Calculated properties

## tetragonal MgB₂O₄ (I4̄)
HSE06 results
unit cell volume (14 atoms): 115.4 Å³

## rhombohedral In₆NP₄As (R3)
r²SCAN+D3(BJ)-ATM results
unit cell volume (hexagonal axes, Z = 3): 857.4 Å³

## monoclinic Ni₄Al₂BiSb (Pm)
optB88-vdW results
volume of the conventional unit cell (Z = 1): 126.3 Å³
volume per atom: 15.79 Å³

## rhombohedral TiNbCN (R3m)
r²SCAN results
unit cell volume (hexagonal axes): 249.8 Å³
number of atoms in the cell: 24

## orthorhombic Sr₂HfO₄ (Pbam)
PET-MAD-S 1.6+D3(BJ) (machine-learned potential) results
unit cell volume (Z = 2): 205.5 Å³

## rhombohedral K₂HF (R3̄m)
r²SCAN results
unit cell volume (hexagonal axes): 244.6 Å³
number of atoms in the cell: 12

## orthorhombic TlHCO₂ (Pnna)
r²SCAN results
cell volume V (20 atoms): 311.4 Å³

## orthorhombic CBrN (Pmmn)
vdW-DF3-opt1 results
unit cell volume: 124.3 Å³
number of formula units Z: 2

## monoclinic BiI₂Br (C2/m)
r²SCAN+rVV10 results
unit cell volume (16 atoms): 656.3 Å³
volume per atom: 41.02 Å³

## trigonal Ga₂Ge₂Te₅ (P3̄m1)
rVV10 results
unit cell volume: 256.9 Å³
number of formula units Z: 1
volume per atom: 28.54 Å³

## VCr2Mn3 (P4/mmm)
PBEsol results
unit cell volume: 65.78 Å³
number of formula units Z: 1

## rhombohedral AuHg₃Br (R3̄m)
r²SCAN+rVV10 results
conventional cell volume (hexagonal axes): 416.2 Å³
number of formula units Z: 3

## trigonal SnZr₂WTe₈ (P3m1)
rev-vdW-DF2 results
unit cell volume (Z = 1): 349.0 Å³
volume per atom: 29.08 Å³

## tetragonal Rh₃AuZn₂ (P4/mmm)
PET-OMAD-S (machine-learned potential) results
unit cell volume: 83.02 Å³
number of atoms in the cell: 6
volume per atom: 13.84 Å³

## monoclinic CdBeO₂ (P2₁/c)
r²SCAN results
volume of the unit cell: 647.0 Å³
number of atoms in the cell: 64

## monoclinic ScHfAu (C2/m)
r²SCAN results
conventional cell volume (Z = 4): 247.8 Å³
volume per atom: 20.65 Å³

## monoclinic PtTaNbS₄Se₂ (Cm)
vdW-DF3-opt1 results
conventional cell volume (18 atoms): 357.8 Å³
volume per atom: 19.88 Å³

## orthorhombic FeCo₃ (Cmmm)
PBEsol results
unit cell volume (8 atoms): 85.06 Å³

## orthorhombic ZrTiSi (Fmmm)
SOGGA results
unit cell volume (Z = 8): 404.2 Å³

## hexagonal InN
rev-vdW-DF2 results
unit cell volume: 64.67 Å³
number of atoms in the cell: 4

## tetragonal Zn₂HgS₂Te (I4̄m2)
r²SCAN results
unit cell volume (12 atoms): 294.7 Å³

## rutile MgF₂ (P4₂/mnm)
SCAN results
cell volume V: 63.96 Å³
number of formula units Z: 2

## Ag8TiS6 (Pna21)
r²SCAN results
unit-cell volume (60 atoms): 1210 Å³

## trigonal Ba₃Cu₂Zn₂As₄ (P3̄m1)
r²SCAN+rVV10 results
unit cell volume (11 atoms): 267.1 Å³